Calculated properties

compound, space group, theory, result
trigonal W₂SSe₃, "P3m1, trigonal", GFN1-xTB (tight binding), unit cell volume 109.9 Å³; number of formula units Z 1
Pb2HfZrO6, R3m, SevenNet-0 (machine-learned potential), unit cell volume (hexagonal axes) 448.7 Å³; number of atoms in the cell 30
half-Heusler TiCoAs, F-43m, HSE06, unit cell volume 168.8 Å³; number of formula units Z 4
InSb-IV, Cmcm, PET-MAD-S 1.6 (machine-learned potential), unit cell volume 683.9 Å³; number of atoms in the cell 24
monoclinic Ba₄Y₂ScGaSe₁₀, "Cm, monoclinic", r2SCAN, unit cell volume 1067 Å³; number of atoms in the cell 36
monoclinic Rb₂WS₄, "P2₁/m, monoclinic", r2SCAN, unit cell volume (14 atoms) 445.8 Å³; volume per atom 31.84 Å³
monoclinic Ti₃NiPt₃Bi₄, "Cm, monoclinic", SevenNet-0+D3(BJ) (machine-learned potential), unit cell volume 476.8 Å³; number of formula units Z 2; volume per atom 21.67 Å³
monoclinic Na₂CuP₄O₁₂, "C2/c, monoclinic", r2SCAN, unit cell volume (76 atoms) 971.3 Å³
tetragonal Ti₅MoBi₂, "I4/mmm, tetragonal", r2SCAN, unit cell volume 293.6 Å³; number of formula units Z 2
orthorhombic InRh₃Te₂S₃, "P2₁2₁2₁, orthorhombic", r2SCAN+rVV10, unit cell volume (Z = 4) 668.5 Å³
HgZnSe2, P3m1, Stillinger-Weber (force field), unit cell volume 101.1 Å³; number of formula units Z 1; volume per atom 25.27 Å³
Nb4Co5Ir3, P2/m, PBEsol, unit cell volume (Z = 1) 162.7 Å³; volume per atom 13.56 Å³
rock salt TaC, "Fm3̄m, cubic", PBE, unit cell volume (8 atoms) 89.76 Å³; volume per atom 11.22 Å³
trigonal Ge₂SnS₂Te, "P3m1, trigonal", OFR2, unit cell volume 141.8 Å³; number of atoms in the cell 6
orthorhombic Ca(ClO₄)₂, "Fddd, orthorhombic", r2SCAN, unit cell volume 1052 Å³; number of formula units Z 8; volume per atom 11.96 Å³
K2O6BrCl, Cm, SevenNet-l3i5 (machine-learned potential), unit cell volume (20 atoms) 362.5 Å³